Simulation summary

- PdPt5Cu6 [#10]: r2SCAN conventional cell volume (Z = 1) 161.3 Å³, volume per atom 13.44 Å³